Computed values

r2SCAN gives hexagonal In3Ta3O6(BO3)2 in P-62m, #189 (remark: signs depend on the cell's orientation) a SHG coefficient d11 of 1.03 pm/V.
r2SCAN gives trigonal BaSbAsO6 in P312, #149 (remark: signs depend on the cell's orientation) a SHG coefficient d22 of 1.18 pm/V.
r2SCAN predicts that monoclinic Al9Si2O16(BO3) in Cm, #8 (remark: signs depend on the cell's orientation) has a SHG coefficient d33 of 0.17 pm/V, a SHG coefficient d32 of 0.12 pm/V, a SHG coefficient d12 of 0.12 pm/V, a SHG coefficient d11 of 0.06 pm/V, a SHG coefficient d31 of -0.02 pm/V and a SHG coefficient d13 of -0.02 pm/V.
r2SCAN predicts that SrV2O6 in C222 (remark: signs depend on the cell's orientation) has a SHG coefficient d14 of 0.83 pm/V.
r2SCAN gives orthorhombic SrNbO2N (strontium niobium oxynitride) in Ima2, #46 (remark: signs depend on the cell's orientation) a SHG coefficient d33 of -40.4 pm/V, a SHG coefficient d32 of -19.3 pm/V and a SHG coefficient d31 of -11.0 pm/V.
r2SCAN gives orthorhombic AgAlSeS in I212121, #24 (remark: signs depend on the cell's orientation) a SHG coefficient d14 of -6.69 pm/V.
r2SCAN predicts that Cd2ZnSe3 in Imm2 (remark: signs depend on the cell's orientation) has a SHG coefficient d32 of -31.2 pm/V, a SHG coefficient d31 of 27.4 pm/V and a SHG coefficient d33 of -1.25 pm/V.
r2SCAN predicts that hexagonal AgCuGa2O4 (silver copper gallium oxide) in P-6m2, #187 (remark: signs depend on the cell's orientation) has a SHG coefficient d22 of 2.60 pm/V.
r2SCAN predicts that tetragonal ordered AlAs0.5P0.5 in P-4m2, #115 (remark: signs depend on the cell's orientation) has a SHG coefficient d31 of 20.5 pm/V.
r2SCAN predicts that rhombohedral Zn2GaSbO6 in R3, #146 (remark: signs depend on the cell's orientation) has a SHG coefficient d31 of 1.19 pm/V, a SHG coefficient d11 of 0.64 pm/V, a SHG coefficient d22 of 0.53 pm/V and a SHG coefficient d33 of -0.19 pm/V.
r2SCAN gives monoclinic KH4C2PO6 in P21, #4 (remark: signs depend on the cell's orientation) a SHG coefficient d22 of 0.11 pm/V, a SHG coefficient d23 of 0.08 pm/V, a SHG coefficient d16 of 0.08 pm/V and a SHG coefficient d14 of -0.03 pm/V.
r2SCAN predicts that tetragonal ordered Mg0.8Cd0.2S in I-4m2, #119 (remark: signs depend on the cell's orientation) has a SHG coefficient d31 of -3.27 pm/V.
r2SCAN predicts that AlO(OH) in Cmc21 (remark: signs depend on the cell's orientation) has a SHG coefficient d32 of 0.89 pm/V, a SHG coefficient d33 of 0.53 pm/V and a SHG coefficient d31 of -0.10 pm/V.
r2SCAN predicts that tetragonal Ba2MoO5 (barium molybdenum oxide) in I4mm, #107 (remark: signs depend on the cell's orientation) has a SHG coefficient d33 of 2.01 pm/V and a SHG coefficient d31 of 0.83 pm/V.